trigonal NaMgCuF6(11-20) surface (P312, trigonal) (7.7 Å slab) was studied in DFT-HSE06 (remark: doubtful: the run may have ended in a false, metastable or unconverged electronic or spin state), where its calculated band-gap energy equals 2.77 eV.
Within DFT-r2SCAN, hexagonal Y3CuGeS7 (P6_3, hexagonal) (remark: signs depend on the cell's orientation) is found to have a r33 (electronic contribution) of 0.30 pm/V, a r13 (electronic contribution) of 0.25 pm/V, a r51 (electronic contribution) of 0.26 pm/V and a r41 (electronic contribution) of 0.00 pm/V.
Fe78Cr9B13 glass was studied in DFT-r2SCAN (remark: a learned potential made the glass), where its phonon heat capacity C_v(500 K) in the harmonic approximation equals 0.477 J/g·K and its phonon heat capacity C_v(600 K) in the harmonic approximation equals 0.483 J/g·K.
Within r²SCAN+rVV10, monoclinic C20H10F2N2O2 (P2_1/c, monoclinic) is found to have an energy above hull (E_hull) of 248 meV atom⁻¹, a cohesive energy of 5.63 eV/atom and a ρ_calc of 1.73 g/cc.
Within DFT-r2SCAN, β-iron monoboride is found to have a DOS(E_F) of 0.42 per eV per atom.
Within DFT-r2SCAN, tetragonal ScHf2Ga9 (P4/mmm, tetragonal) is found to have an Im ε_inter at ħω = 0.5 eV of 126, an Im ε_inter at ħω = 0.75 eV of 52, an Im ε_inter at ħω = 1 eV of 31, an Im ε_inter at ħω = 1.25 eV of 25, an Im ε_inter at ħω = 1.5 eV of 20 and an Im ε_inter at ħω = 2 eV of 20.
cubic NbVMoRu (F-43m, cubic) was studied in DFT-r2SCAN, where its orbital-resolved DOS at E_F for Nb 4d (eV⁻¹ per Nb atom) equals 0.30, its orbital-resolved DOS at E_F for V 3d (eV⁻¹ per V atom) equals 0.50, its orbital-resolved DOS at E_F for Mo 4d (eV⁻¹ per Mo atom) equals 0.29 and its orbital-resolved DOS at E_F for Ru 4d (eV⁻¹ per Ru atom) equals 0.22.
monoclinic C9H10O2 (P2_1, monoclinic) was studied in r²SCAN+rVV10, where its effective mass of conduction electrons along a direction inclined 3° to the reciprocal lattice vector a* equals 2.1 mₑ, its electron effective mass along b equals 3.7 mₑ and its electron effective mass at 3° from the c axis equals 9.2 mₑ.
tetragonal VPd12Ga3 (P4/mmm, tetragonal) was studied in DFT-r2SCAN, where its number of electrons in occupied 4p states per Ga atom equals 1.9 and its gallium 4p band centre (filled states only, Fermi level at zero) equals -3.84 eV.
monoclinic Y4SbAs2Se (P2/m, monoclinic) was studied in r²SCAN+rVV10, where its product of resistivity and electron mean free path along the least favourable axis equals 28.1 ×10⁻¹⁶ Ω m².
monoclinic Sr2Ag2ZrSe2S3 (C2/m, monoclinic) was studied in DFT-HSE06, where its heat of formation equals -1.44 eV/atom.
Within DFT-HSE06, tetragonal Sc2Au4Cu2B (I4/mmm, tetragonal) is found to have a wavenumber of the lowest-lying optical phonon at the Brillouin zone centre (negative if imaginary) of -37.72 cm-1.
Within DFT-r2SCAN, cubic OsPdSb (F-43m, cubic) (remark: without LO-TO splitting) is found to have a top zone-centre optical mode of 220 cm-1.
monoclinic Si2TeSe3(20-1) surface (Cm, monoclinic) (Se-terminated, with Te beneath, from the bulk band edges) was studied in DFT-HSE06, where its surface electron affinity (EA) equals 3.83 eV.
triclinic Ba4Sr2Y3Sb3O18 (P1, triclinic) was studied in DFT-r2SCAN, where its ρ_calc equals 6.19 g/cc.
Within DSH, monoclinic Ca2Ti2SnSiO10 (C2, monoclinic) is found to have a calculated minimum vertical band gap of 5.861 eV.